{"formula": "GaCo₄Nb₄Ge₃", "sg": "P4̄3m", "xc": "r2SCAN meta-GGA", "volume of the conventional unit cell [Å³]": 183.1, "number of formula units Z": 1}
{"formula": "NbNaSe₂", "sg": "P6₃/mmc", "xc": "r2SCAN+rVV10", "volume of the conventional unit cell (8 atoms) [Å³]": 161.1}
{"formula": "Na3InP2", "sg": "Ibam", "xc": "MACE-MPA-0 (machine-learned potential)", "volume of the conventional unit cell [Å³]": 612.1, "number of formula units Z": 4, "volume per atom [Å³]": 25.50}
{"formula": "Fe₂Rb₄S₅", "sg": "P1̄", "xc": "DFT (PBE)", "volume of the conventional unit cell (Z = 1) [Å³]": 345.7, "volume per atom [Å³]": 31.43}
{"formula": "Co₄Mn₃Ge₂", "sg": "P3̄m1", "xc": "HSE06 hybrid DFT", "remark": "doubtful", "volume of the conventional unit cell (Z = 1) [Å³]": 115.1}
{"formula": "Zn7S5Se2", "sg": "I-4m2", "xc": "PET-OMAD-S+D3(BJ) (machine-learned potential)", "volume of the conventional unit cell (Z = 2) [Å³]": 545.7}
{"formula": "ScYRb₂SeS₃", "sg": "Pm", "xc": "SevenNet-0 (machine-learned potential)", "volume of the conventional unit cell [Å³]": 217.9, "number of formula units Z": 1}
{"formula": "AlIn₃N₃P", "sg": "P3m1", "xc": "r2SCAN+SOC", "volume of the conventional unit cell (8 atoms) [Å³]": 130.9}
{"formula": "MgAg₂GeS₄", "sg": "I4̄", "xc": "r2SCAN meta-GGA", "volume of the conventional unit cell (16 atoms) [Å³]": 357.9}
{"formula": "spinel Fe₂CoO₄", "sg": "Fd3̄m", "xc": "r2SCAN meta-GGA", "volume of the conventional unit cell [Å³]": 587.2, "number of formula units Z": 8, "volume per atom [Å³]": 10.49}
{"formula": "Cu₅AgTa₂", "sg": "P4/mmm", "xc": "SevenNet-0 (machine-learned potential)", "volume of the conventional unit cell (8 atoms) [Å³]": 111.6}
{"formula": "BeS", "sg": "P42/mnm", "xc": "BEEF-vdW", "volume of the conventional unit cell [Å³]": 121.8, "number of atoms in the cell": 8}
{"formula": "Cr₄AlTe₈", "sg": "F4̄3m", "xc": "r2SCAN+rVV10", "volume of the conventional unit cell (52 atoms) [Å³]": 1420}
{"formula": "AlCaLi₂NaSiN₄", "sg": "Pc", "xc": "r2SCAN meta-GGA", "volume of the conventional unit cell [Å³]": 216.8, "number of formula units Z": 2}
{"formula": "SnZnNa₂O₄", "sg": "C222₁", "xc": "MACE-MPA-0+D3(BJ) (machine-learned potential)", "volume of the conventional unit cell (Z = 4) [Å³]": 480.6}
{"formula": "B5N2P2As", "sg": "Imm2", "xc": "DFT-LDA", "volume of the conventional unit cell [Å³]": 184.7, "number of formula units Z": 2, "volume per atom [Å³]": 9.236}
{"formula": "MnCaSiO₅", "sg": "C2/c", "xc": "r2SCAN meta-GGA", "volume of the conventional unit cell [Å³]": 346.2, "number of formula units Z": 4}
{"formula": "SbAsO₄", "sg": "P2₁/m", "xc": "r2SCAN meta-GGA", "volume of the conventional unit cell [Å³]": 183.4, "number of formula units Z": 2}
{"formula": "3R-WS₂", "xc": "vdW-DF", "volume of the conventional unit cell (hexagonal axes) [Å³]": 178.0, "number of atoms in the cell": 9}
{"formula": "CdCu₂GeTe₂S₂", "sg": "C2", "xc": "r2SCAN meta-GGA", "volume of the conventional unit cell [Å³]": 382.4, "number of formula units Z": 2, "volume per atom [Å³]": 23.90}
{"formula": "CdGePAs", "sg": "P1", "xc": "HSE06 hybrid DFT", "volume of the conventional unit cell (16 atoms) [Å³]": 381.4, "volume per atom [Å³]": 23.84}
{"formula": "InCoLa₂", "sg": "Cmcm", "xc": "r2SCAN meta-GGA", "volume of the conventional unit cell [Å³]": 435.4, "number of formula units Z": 4, "volume per atom [Å³]": 27.21}
{"formula": "Cs2CaCd2S4", "sg": "C2/m", "xc": "r2SCAN meta-GGA", "volume of the conventional unit cell [Å³]": 527.3, "number of atoms in the cell": 18}
{"formula": "Ni₂HfSi₂", "sg": "P4/nmm", "xc": "PET-OMat-S (machine-learned potential)", "volume of the conventional unit cell [Å³]": 135.5, "number of atoms in the cell": 10}